DFT (PBEsol) run on Ga2Te3 (P21/m, no. 11) finished: unit cell volume (Z = 2) = 285.0 Å³
r2SCAN+rVV10 run on YB3O6 (P1, no. 1) finished: unit cell volume = 110.1 Å³, number of atoms in the cell = 10, volume per atom = 11.01 Å³
DFT (PBEsol) run on VZn3 (Fm-3m) finished: unit cell volume (16 atoms) = 219.9 Å³
SevenNet-l3i5 (machine-learned potential) run on TaNbCr3Ni (P2/m, no. 10) finished: unit cell volume (12 atoms) = 164.2 Å³
PET-OMAD-S (machine-learned potential) run on Ba2CaSiO (C2/m) finished: unit cell volume (20 atoms) = 533.9 Å³, volume per atom = 26.70 Å³
EAM (force field) run on Ti3WCo2 (P4/mmm, no. 123) finished: unit cell volume (Z = 1) = 91.08 Å³
DFT-LDA run on CsVO3 (Pbcm) finished: unit cell volume (20 atoms) = 348.9 Å³, volume per atom = 17.44 Å³
PET-MAD-S 1.6+D3(BJ) (machine-learned potential) run on CaI2 (P-3m1, no. 164) finished: unit cell volume = 120.3 Å³, number of formula units Z = 1